Ba4Sr5Ca3 (P-1, no. 2)
functional: r2SCAN meta-GGA
log moment slope with log volume: -0.06
hydrostatic bulk modulus: 11.4 GPa

CaPd2F11 (I4/mcm, no. 140)
functional: r2SCAN meta-GGA
log moment slope with log volume: 0.01
hydrostatic bulk modulus: 57.9 GPa